First-principles data

## NaUO3Br (space group Cmcm), ISPIN = 1
DFT-r2SCAN results
calculated least direct gap: 1.97 eV

## tritin tetroxide (space group P21/c)
DFT-HSE06 results
magnetic moment: 0.00 μB/atom

## Gd7P3Se6 (space group P-31m)
DFT-PBE results
calculated band gap: 0.67 eV

## Li4BrCl3 (space group Pm-3m)
LAK results
energy of mixing from LiCl and LiBr in the Fm-3m structure: 13.88 meV/atom

## LaCO (space group C2/m), compare: mixture
RPBE against the same mixture results
energy in RPBE above the mixture of its competing phases: 20 meV per atom

## wurtzite CdSe (space group P63mc), -3% biaxial strain in the (0001) plane, other dimensions held
r²SCAN+rVV10 results
calculated smallest direct gap: 1.151 eV
experiment: unstrained CdSe (α, P63mc): band gap = 1.74 eV (298 K)

## HfTaNb2C4 (space group I-4m2)
DFT-PBEsol results
lowest optical phonon at the zone centre (negative if imaginary): 147.6 cm⁻¹
resistivity from phonons at 300 K (in the basal plane): 18.23 μΩ cm
resistivity from phonons at 300 K (along c): 32.26 μΩ cm
electron-phonon coupling constant λ: 0.667
electrons' mean free path at 300 K: 4.859 nm

## sphalerite (zinc sulphide), uniaxial strain ε = -1% along [110]
DFT-PBEsol results
bulk modulus: 81 GPa
experiment: unstrained ZnS (cubic, F-43m): bulk modulus = 77.1 GPa